Calculated properties

r²SCAN gives TaMnIr2 in P4/mmm (remark: doubtful: it relaxed to a cell whose proportions differ from the given one's by over 8%; other calculations of this phase find no net moment) a magnetic moment per formula unit of 3.65 μB.

PBE predicts that MnCo2Ge in Fm-3m has a total magnetic moment per formula unit of 5.00 Bohr magnetons.

LDA gives FeCo₂Ni in #99 (remark: another spin order may be lower) a total magnetic moment of 6.30 μB per formula unit.

PBE predicts that LaFe₉Ga₄C in #140 has a magnetic moment per formula unit of 15.78 μB.

r²SCAN gives RuCo₃Ag in #160 (remark: another spin order may be lower) a net magnetic moment of 6.75 μB per formula unit.

HSE06 gives BaMn₂PAs in #107 (remark: doubtful: it relaxed to a cell whose proportions differ from the given one's by over 8%; other calculations of this phase find no net moment) a net magnetic moment of 9.91 μB/formula unit.

r2SCAN+U gives NiCoCl4 in P2/m a net magnetic moment of 1.00 μB per formula unit.

PBE gives Cr₄SiSb₂ in #140 (remark: another spin order may be lower) a magnetic moment per formula unit of 5.58 μB.

PBEsol gives Y₂Co₂IrRh in #12 (remark: not the ground state) a total magnetic moment of 1.35 μB per formula unit.

PBE gives Mn₃GaN in #221 a total magnetic moment of 2.99 μB per formula unit.

r2SCAN+rVV10 predicts that Sc₂TcCo in #225 has a magnetic moment of 0.00 μB/formula unit.

r²SCAN gives PtAs₂O₆ in #162 a total spin moment per formula unit of 0.00 μB.